First-principles data

According to r2SCAN, Ba₂HgSi [Fm3̄m] has a conventional cell volume (16 atoms) of 544.6 Å³ and a volume per atom of 34.04 Å³.
According to SevenNet-0 (machine-learned potential), PtPd [R3̄m] has a cell volume (hexagonal axes) of 187.4 Å³ and a number of formula units Z of 6.
According to r2SCAN, Th₃Ru [Pnma] has a unit-cell volume (Z = 4) of 453.6 Å³.
According to r2SCAN, La₄Ir₂Ag₅ [P2/m] has a cell volume V of 272.5 Å³, a number of formula units Z of 1 and a volume per atom of 24.77 Å³.
According to PBEsol, Ti₅Nb [Amm2] has a unit cell volume of 200.6 Å³ and a number of atoms in the cell of 12.
At the PBEsol level, bcc iron [Im3̄m] shows a volume of the conventional unit cell of 22.00 Å³ and a number of atoms in the cell of 2.
According to MACE-MPA-0+D3(BJ) (machine-learned potential), BaSrTiSnO₆ [I4̄] has a volume of the conventional unit cell (Z = 2) of 262.0 Å³ and a volume per atom of 13.10 Å³.
At the r²SCAN+rVV10 level, Hf₂Mn [I4/mcm] shows a unit-cell volume of 227.4 Å³, a number of atoms in the cell of 12 and a volume per atom of 18.95 Å³.
At the r2SCAN level, Ta₂Pb [P4/nmm] shows a volume of the conventional unit cell of 135.2 Å³ and a number of atoms in the cell of 6.
According to r2SCAN, Mg₄Si [Pmmm] has a unit cell volume of 553.2 Å³ and a number of atoms in the cell of 25.
At the r2SCAN level, KCuH₃ [Pm3̄m] shows a volume of the unit cell (5 atoms) of 50.15 Å³.
According to SOGGA, MgHg2S3 [Cm] has a conventional cell volume (12 atoms) of 289.9 Å³.
According to SG4, Pd6Cu2AgZn3 [P-1] has a cell volume V of 167.5 Å³, a number of atoms in the cell of 12 and a volume per atom of 13.96 Å³.
According to PBE, Zn₄La₂C₂AsP [P4mm] has a conventional cell volume of 189.6 Å³ and a number of atoms in the cell of 10.
At the r2SCAN level, ordered Mg₀.₅Zn₀.₅Se [Pmn2₁] shows a cell volume V of 195.5 Å³ and a number of atoms in the cell of 8.
At the r2SCAN level, Ca2Ni3 [Cmce] shows a unit cell volume of 354.6 Å³ and a number of formula units Z of 4.
At the r²SCAN+rVV10 level, MnIn₂Zr₂Se₆ [C2/m] shows a cell volume V of 577.5 Å³ and a number of atoms in the cell of 22.
At the PBEsol level, Pd₈Ta₃Si [P6̄m2] shows a cell volume of 182.7 Å³ and a number of atoms in the cell of 12.
At the r²SCAN+U level, LiScMo3O8 [P63mc] shows a cell volume of 288.6 Å³, a number of formula units Z of 2 and a volume per atom of 11.10 Å³.
According to r2SCAN, RbAuTi₂Nb₂O₁₀ [P2₁/m] has a unit cell volume of 499.2 Å³, a number of formula units Z of 2 and a volume per atom of 15.60 Å³.
At the r2SCAN level, Ba5Nb3O11 [P4/mmm] shows a volume of the conventional unit cell of 294.7 Å³ and a number of atoms in the cell of 19.
At the PBEsol level, rock-salt SnSe [Fm-3m] shows a cell volume V (8 atoms) of 210.7 Å³ and a volume per atom of 26.34 Å³.
According to PBEsol, GeSiN₂O [P2₁] has a volume of the unit cell (10 atoms) of 130.0 Å³.
At the r2SCAN level, LaLiF₄ [P4/mmm] shows a unit-cell volume (6 atoms) of 84.18 Å³.